Calculated properties

Compound, Symmetry, Case, Theory, Remark, Surface ionization potential [eV]
Sr4Hf3SnO12 (001), "P-1, triclinic", "terminated by 2 O, with 2 Hf beneath, from the bulk band edges", HSE06, -, 6.72
kermesite (Sb2OS2), P-1, "(1-10) surface, ending in S over half a plane of Sb, SbO and S, from the bulk band edges", r2SCAN+rVV10, -, 5.91
LiNb2O5 (023), "Cmcm, orthorhombic", -, r²SCAN, -, 3.36
KAgSe (001), "P4/nmm, tetragonal", "K-terminated, with Se beneath, from the bulk band edges", r2SCAN+rVV10, -, 2.40
CaAl2Si2-type BaMg2As2, P-3m1, "(10-11) surface, ending in Mg over As, from the bulk band edges", r2SCAN+rVV10, -, 3.79
AgTiO(AsO4), "C2/c, monoclinic", "(110) facet, O-terminated, with AgOAs beneath, from the bulk band edges", HSE06, -, 7.67
Tm2ZnS4 (110), "Pnma, orthorhombic", "terminated by 2 S, with ZnS2 beneath, from the bulk band edges", r²SCAN, 4f levels left out, 6.73
alpha-MgH2 (110), "P42/mnm, tetragonal", "H-terminated, with Mg2H2 beneath, from the bulk band edges", r²SCAN, -, 6.89